Crystal	Symmetry	Case	Functional	Remark	Result
monoclinic Co2 Mn1 Se6	C2/m	-	r2SCAN+rVV10	-	out-of-plane distance between a layer's outermost nuclei 3.02 angstrom; bulk interlayer spacing 5.76 angstrom; distance of closest approach between atoms of different layers 3.52 angstrom
trigonal Hg1 Te3 Zn2	P3m1	-	GLLB-SC	-	harmonic average of the effective mass of holes over crystal directions 0.117 m0
famatinite-type Cu3SbSe4	-	-	r²SCAN	-	F_vib(50 K) 24 meV per atom; F_vib(100 K) 18 meV per atom; F_vib(200 K) -6 meV per atom; F_vib(298 K) -42 meV per atom; F_vib(600 K) -195 meV per atom; F_vib(1000 K) -458 meV per atom
FrSr2AtO6	R3	-	r²SCAN	-	Fr-site Vzz 33.9 ×10²¹ V/m²; asymmetry parameter of the electric field gradient at Fr 0.00; At-site Vzz -0.013 ×10²¹ V/m²; asymmetry parameter of the electric field gradient at At 0.00
orthorhombic Au1 Ga5 Ti6	Immm	-	r2SCAN+DMFT at 600 K with a fixed double counting	-	share of the density of states projected onto magnetic ions at the poorer gap edge in dynamical mean-field theory (0 if there is no gap or a wide band sets it) 0.00 %
Pcca BiGaO3(001) on Fm-3m MgS(100)	-	-	r2SCAN+rVV10 with HSE06 band edges	-	hole barrier from the film into the substrate -1.00 eV; electron barrier from the substrate into the film -1.90 eV
monoclinic Ge1 S2 Se2 Sn1	P2_1/m	two-dimensional structure, 2 layers thick	HISS	-	surface electron affinity (EA) 5.32 eV
rhombohedral Bi2 Hf1 O6 Sr1	R3	-	MACE-MPA-0 (machine-learned potential)	-	lowest optical-branch frequency at the BZ center (negative for an imaginary mode) 65.06 cm^-1
tetragonal Co1 Ga5 Ru4	P4/mmm	-	r2SCAN + SOC	-	Co orbital moment for magnetization along the c axis 0.048 μ_B
monoclinic Ge1 Mn1 Se4	P2/m	ferromagnetic (001) sheets with alternating magnetization	LDA	-	magnetization M 0.00 Bohr magnetons per atom
trigonal Fe1 K1 O6 Te1	P312	-	r2SCAN+U	-	mn* parallel to the (001) plane 2.5 m0; effective electron mass in the c direction 11 m0
niobium iron antimonide (100)/PZT 50/50 (110) [perovskite (100)] junction	-	-	r2SCAN+rVV10 with HSE06 band edges	-	hole barrier from the film into the substrate 2.17 eV
M'-thulium orthotantalate	-	-	r²SCAN	-	electron Fröhlich parameter αe 3.47; electron polaron binding energy 256 meV; polaron effective mass m*p (electron) 4.5 m0; Fröhlich coupling constant α for holes 3.68; stabilisation energy of the hole polaron 271 meV; effective mass of the hole polaron 5.6 m0
tetragonal B1 P1 Ru2 Sr1	I4mm	-	r²SCAN	-	imaginary part of the dielectric constant due to interband transitions at 0.5 eV 6.4; imaginary part of the dielectric constant due to interband transitions at 0.75 eV 11; imaginary part of the dielectric constant due to interband transitions at 1 eV 27; imaginary part of the dielectric constant due to interband transitions at 1.25 eV 28; imaginary part of the dielectric constant due to interband transitions at 1.5 eV 14; imaginary part of the dielectric constant due to interband transitions at 2 eV 12
tetragonal Mg1 Mo1 Pd6	P4/mmm	-	HSE06	-	lowest optical-branch frequency at the BZ center (negative for an imaginary mode) 105.0 cm^-1
tetragonal praseodymium orthoarsenate	I4_1/a	at 600 kelvin	r²SCAN	-	lattice thermal conductivity κL of an individual 100 nm crystallite along the a axis 3.6 W m-1 K-1; lattice thermal conductivity along the b axis within a single 100 nm grain 3.6 W m-1 K-1; lattice thermal conductivity κL of an individual 100 nm crystallite along the c axis 2.7 W m-1 K-1
WTeSe/hafnium diselenide bilayer	-	-	r2SCAN+rVV10	-	binding energy between the layers 15.56 meV Å⁻²; interlayer distance 3.48 angstrom; interface dipole barrier -0.051 eV
rhombohedral Br2 La2 Sn1	R-3m	+2% biaxial strain parallel to (0001), zero out-of-plane strain	PBEsol+D3	-	theoretical direct band gap 0.433 eV
bixbyite scandium sesquioxide	-	interstitial Ta (Ta_i) diffusion, q=+5	r²SCAN	r2SCAN's barrier changed by -0.33 eV from the smaller supercell to the larger, so it may not be converged in the cell's size	three-dimensional migration energy 3.22 eV
ZrMoSi	Pmmn	-	r²SCAN	-	reflectivity at 450 nm 54 %; reflectivity at 550 nm 55 %; reflectivity at 633 nm 53 %; reflectivity at 650 nm 54 %
rhombohedral S1 Sn1 Ti2	R3m	-	r²SCAN	-	magnetization M 0.00 Bohr magnetons per atom
Ba5Al2Sn5	C2/m	-	r²SCAN	-	5d-projected local density of states at the Fermi level per eV per barium atom 0.32; 3p-projected local density of states at the Fermi level per eV per aluminum atom 0.25; 5s-projected local density of states at the Fermi level per eV per tin atom 0.028; 5p-projected local density of states at the Fermi level per eV per tin atom 0.46
monoclinic Cr1 K2 Mn2 O6	C2	-	HSE06	-	largest sphere-integrated Mn moment magnitude 3.34 μ_B; largest sphere-integrated Cr moment magnitude 2.44 μ_B
rhombohedral S3 Zr2	R-3	-	r²SCAN	-	maximum ρλ over the transport axes 92.7 ×10⁻¹⁶ Ω m²